Calculated properties

MgZrZnIn (Pmmm) was studied in DFT (r2SCAN), where its interband ε2 (3 eV) equals 15 and its interband ε2 (5 eV) equals 13.
Within DFT (r2SCAN), NbPd6Au (P4/mmm) is found to have an interband ε2 (0.5 eV) of 25, an interband ε2 (0.75 eV) of 24, an interband ε2 (1 eV) of 26, an interband ε2 (1.25 eV) of 33, an interband ε2 (1.5 eV) of 45 and an interband ε2 (2 eV) of 40.
Within DFT (r2SCAN), Fe2Rh3Pt2 (Cmmm) is found to have an interband ε2 (3 eV) of 14 and an interband ε2 (5 eV) of 5.7.
Y2CrAuC (P4/mmm) was studied in DFT (r2SCAN), where its interband ε2 (0.5 eV) equals 13, its interband ε2 (0.75 eV) equals 15, its interband ε2 (1 eV) equals 17, its interband ε2 (1.25 eV) equals 16, its interband ε2 (1.5 eV) equals 15 and its interband ε2 (2 eV) equals 14.
Mg3Pd2In9 (Immm) was studied in DFT (r2SCAN), where its interband ε2 (0.5 eV) equals 95, its interband ε2 (0.75 eV) equals 77, its interband ε2 (1 eV) equals 69, its interband ε2 (1.25 eV) equals 51, its interband ε2 (1.5 eV) equals 36 and its interband ε2 (2 eV) equals 25.
Within DFT (r2SCAN), Mn2FeAl3 (P4/mmm) is found to have an interband ε2 (3 eV) of 10 and an interband ε2 (5 eV) of 10.
Fe3Pd (P4/mmm) was studied in DFT (r2SCAN), where its interband ε2 (0.5 eV) equals 63, its interband ε2 (0.75 eV) equals 45, its interband ε2 (1 eV) equals 33, its interband ε2 (1.25 eV) equals 24, its interband ε2 (1.5 eV) equals 20 and its interband ε2 (2 eV) equals 17.
tetragonal Mo2N was studied in DFT (r2SCAN), where its interband ε2 (3 eV) equals 29 and its interband ε2 (5 eV) equals 14.
Within DFT (r2SCAN), Ca2CoZnN (P4/mmm) is found to have an interband ε2 (0.5 eV) of 43, an interband ε2 (0.75 eV) of 30, an interband ε2 (1 eV) of 25, an interband ε2 (1.25 eV) of 18, an interband ε2 (1.5 eV) of 13 and an interband ε2 (2 eV) of 8.9.
LaIrCuZn (R3m) was studied in DFT (r2SCAN), where its interband ε2 (0.5 eV) equals 66, its interband ε2 (0.75 eV) equals 47, its interband ε2 (1 eV) equals 27, its interband ε2 (1.25 eV) equals 23, its interband ε2 (1.5 eV) equals 25 and its interband ε2 (2 eV) equals 21.
La2Pd5Zn3 (Ibam) was studied in DFT (r2SCAN), where its interband ε2 (0.5 eV) equals 75, its interband ε2 (0.75 eV) equals 48, its interband ε2 (1 eV) equals 33, its interband ε2 (1.25 eV) equals 25, its interband ε2 (1.5 eV) equals 21 and its interband ε2 (2 eV) equals 16.
Within DFT (r2SCAN), Hg2ZnO3 (Cmc21) is found to have an interband ε2 (0.5 eV) of 6.1, an interband ε2 (0.75 eV) of 4.8, an interband ε2 (1 eV) of 4.2, an interband ε2 (1.25 eV) of 4.0, an interband ε2 (1.5 eV) of 3.5 and an interband ε2 (2 eV) of 3.1.
Within DFT (r2SCAN), Sc4RuGa3 (P4/mmm) is found to have an interband ε2 (3 eV) of 16 and an interband ε2 (5 eV) of 9.8.
ZrPtAgIn (F-43m) was studied in DFT (r2SCAN), where its interband ε2 (0.5 eV) equals 0.08, its interband ε2 (0.75 eV) equals 0.66, its interband ε2 (1 eV) equals 19, its interband ε2 (1.25 eV) equals 43, its interband ε2 (1.5 eV) equals 33 and its interband ε2 (2 eV) equals 16.
Within DFT (r2SCAN), AgAuGa4 (P4/mmm) is found to have an interband ε2 (0.5 eV) of 52, an interband ε2 (0.75 eV) of 30, an interband ε2 (1 eV) of 24, an interband ε2 (1.25 eV) of 23, an interband ε2 (1.5 eV) of 20 and an interband ε2 (2 eV) of 36.
Within r2SCAN+rVV10, Zr2AsTe2 (R-3m) is found to have an interband ε2 (3 eV) of 15 and an interband ε2 (5 eV) of 7.4.